First-principles data

r2SCAN+SOC gives conduction electrons in Ga₂STe₂ (space group Imm2) a peak τ-scaled power factor σS²/τ at room temperature of 19 ×10¹⁰ W/(m K² s), a peak τ-scaled power factor σS²/τ at 600 K of 59 ×10¹⁰ W/(m K² s) and a peak τ-scaled power factor σS²/τ at 900 K of 100 ×10¹⁰ W/(m K² s).
r2SCAN+rVV10 predicts that I₆Na₂Te (space group R-3) has a layer exfoliation energy of 11.7 meV/Å^2, an E_exf of 66 meV atom⁻¹ and an IE (monolayer) of 6.87 eV.